Task: estimate the r2SCAN+D4 result for CuHS in No. 13.
Answer: unit cell volume 170.9 Å³ and number of formula units Z 4